1. Se2 V1 (P-6m2), isolated sheet, 1 layer: PBEsol+DMFT Sommerfeld parameter γ 15.282 mJ/(mol K²)
2. Fe1 Ir4 Ru4 (I4/mmm), (101)-oriented surface, 10.2 Å film: PBEsol+DMFT Sommerfeld parameter γ 71.559 mJ/(mol K²)
3. VNi2Si2 (I4/mmm): PBEsol+DMFT Sommerfeld parameter γ 13.290 mJ/(mol K²)
4. SrCoHgGa2 (P4/mmm): PBEsol+DMFT Sommerfeld parameter γ 7.560 mJ/(mol K²)
5. Mo1 W4 (I4/m), (100)-oriented surface, 3.5 Å film: PBEsol+DMFT Sommerfeld parameter γ 10.120 mJ/(mol K²)
6. Cu1 Fe1 Si1 (Cmcm), at 8 GPa: PBEsol+DMFT Sommerfeld parameter γ 11.544 mJ/(mol K²)
7. C15 TaV2: PBEsol+DMFT Sommerfeld parameter γ 16.794 mJ/(mol K²)
8. Ru1 Si1 Ti1 (P-62m): PBEsol+DMFT Sommerfeld parameter γ 4.986 mJ/(mol K²)
9. Fe1 V2 (P-3m1), at 2.5 GPa: PBEsol+DMFT Sommerfeld parameter γ 4.575 mJ/(mol K²)
10. Co1 Pt1 Si2 Zr1 (F222): PBEsol+DMFT Sommerfeld parameter γ 7.940 mJ/(mol K²)
11. Fe1 Mn2 Ti3 (P4/mmm), +1.5% biaxial strain in the (001) plane: PBEsol+DMFT Sommerfeld parameter γ 15.786 mJ/(mol K²)
12. Mn2 Mo1 N1 (P-6m2): PBEsol+DMFT Sommerfeld parameter γ 18.288 mJ/(mol K²)
13. MnFeAl (P4/nmm): PBEsol+DMFT Sommerfeld parameter γ 26.715 mJ/(mol K²)
14. Co1 P2 Ru1 (P21/m): PBEsol+DMFT Sommerfeld parameter γ 2.816 mJ/(mol K²)
15. BaRh2In (P63/mmc), (10-10) surface, 8.0 Å film: PBEsol+DMFT Sommerfeld parameter γ 16.752 mJ/(mol K²)
16. N4 Ta1 Ti1 Zr2 (Pmm2): PBEsol+DMFT Sommerfeld parameter γ 7.304 mJ/(mol K²)
17. WC-type MoN (P-6m2): PBEsol+DMFT Sommerfeld parameter γ 3.014 mJ/(mol K²)
18. Ni6InGa (P4/mmm): PBEsol+DMFT Sommerfeld parameter γ 48.144 mJ/(mol K²)
19. Cd1 Mo1 Zr2 (P4/mmm): PBEsol+DMFT Sommerfeld parameter γ 8.192 mJ/(mol K²)
20. Cr1 Hf1 Ir2 (P2/m): PBEsol+DMFT Sommerfeld parameter γ 12.008 mJ/(mol K²)
21. Al2 Au3 Pd1 Zr2 (P3m1): PBEsol+DMFT Sommerfeld parameter γ 10.304 mJ/(mol K²)
22. Nb1 O6 Pb2 Ti1 (P4/mmm): PBEsol+DMFT Sommerfeld parameter γ 7.90 mJ/(mol K²)
23. TiSe (P63/mmc), -0.5% uniaxial strain along [0001]: PBEsol+DMFT Sommerfeld parameter γ 3.994 mJ/(mol K²)
24. C4 Nb1 Ta3 (Fmm2): PBEsol+DMFT Sommerfeld parameter γ 16.304 mJ/(mol K²)
25. Ag1 Cu3 In2 Ni2 (R3m): PBEsol+DMFT Sommerfeld parameter γ 10.880 mJ/(mol K²)
26. Co3 Ru1 (P-3m1), (10-10)-oriented surface, 4.4 Å film: PBEsol+DMFT Sommerfeld parameter γ 80.04 mJ/(mol K²)
27. As2 Co5 Y2 (P4/mmm): PBEsol+DMFT Sommerfeld parameter γ 31.797 mJ/(mol K²)
28. Ir5 V1 (Cmmm): PBEsol+DMFT Sommerfeld parameter γ 9.516 mJ/(mol K²)
29. Fe1 Ge2 (P42/mnm): PBEsol+DMFT Sommerfeld parameter γ 0.582 mJ/(mol K²)
30. LaVMnP2 (I-4m2), on the lattice of SrVMnP2: PBEsol+DMFT Sommerfeld parameter γ 29.570 mJ/(mol K²)
31. Co3 Ga1, (100)-cut slab, about 7 Å thick: PBEsol+DMFT Sommerfeld parameter γ 68.56 mJ/(mol K²)
32. C4 La1 Ni2 (I41/amd), on the lattice of LaNi2O4: PBEsol+DMFT Sommerfeld parameter γ 2.940 mJ/(mol K²)